DFT results

According to r²SCAN+DMFT at 600 K with a fixed double counting, PdAs₄ (space group P2₁/c) has a spectral weight on magnetic ions normalised to the total at the poorer edge of the DMFT energy gap, assigned 0 if there is no gap or a broad band sets it of 0.00 %.
According to r²SCAN+DMFT at 600 K, GaTi8N4 (space group I4/m) has a spectral weight on magnetic ions normalised to the total at the poorer edge of the DMFT energy gap, assigned 0 if there is no gap or a broad band sets it of 0.00 %.